DFT results

DFT-PBEsol predicts that Pb2TiO4 (I4/mmm) has a cell volume of 193.5 Å³ and a number of formula units Z of 2.

DFT-PBE predicts that t-zirconium(IV) oxide has a cell volume of 69.29 Å³ and a number of formula units Z of 2.

DFT-PBEsol predicts that Ta3W5 (Pmmm) has a cell volume (Z = 1) of 130.0 Å³.

optPBE-vdW gives VPd (P4/nmm) a cell volume of 58.18 Å³ and a number of formula units Z of 2.